Computed values

With r2SCAN with HSE06 band edges, we obtain for Mg-site Li ($\mathrm{Li_{Mg}}$) in cubic ordered Mg$_{0.75}$Hg$_{0.25}$S [P$\bar{4}$3m, No. 215] (in the growth that favours it most) (remark: further charges may be stable) an energy of defect formation with the Fermi level at the gap centre of 0.49 eV.